Simulation summary

CaMg₂Si₂ in I4/mmm
functional: r²SCAN
Fermi-level density of states: 0.28 per eV per atom

TiMnPd2 in I4/mmm
functional: r²SCAN
Fermi-level density of states: 0.41 per eV per atom

SrScIn₄O₈ in R3m
functional: r²SCAN
Fermi-level density of states: 0.13 per eV per atom

Ta3Ru in Immm
functional: r²SCAN
Fermi-level density of states: 0.46 per eV per atom

Zr₄AuZn in P4/mmm
functional: r²SCAN
Fermi-level density of states: 0.79 per eV per atom

BaPd₅Ge₂ in Immm
functional: r²SCAN
Fermi-level density of states: 0.47 per eV per atom

Ca3Pd2Au2 in C2/m
functional: r²SCAN
Fermi-level density of states: 0.39 per eV per atom

Mg₃Rh₄Ga in R-3m
functional: r²SCAN
Fermi-level density of states: 0.39 per eV per atom

La2CoCuGe4 in Amm2
functional: r²SCAN
Fermi-level density of states: 0.42 per eV per atom

Zr4CoBi in P21/m
functional: r²SCAN
Fermi-level density of states: 0.81 per eV per atom

Y₆RhSn₂ in P-62m
functional: r²SCAN
Fermi-level density of states: 0.73 per eV per atom

Ti₂VAl₂ in Amm2
functional: r²SCAN
Fermi-level density of states: 0.54 per eV per atom

W₂N₃ in P3₁
functional: r²SCAN
Fermi-level density of states: 0.028 per eV per atom

RhPt6Ge in Fmmm
functional: r²SCAN
Fermi-level density of states: 1.05 per eV per atom

dyscrasite (Ag₃Sb) in Pmm2
functional: r²SCAN
Fermi-level density of states: 0.28 per eV per atom

Zr₂TiNi₄As₄ in Pm
functional: r²SCAN
Fermi-level density of states: 0.24 per eV per atom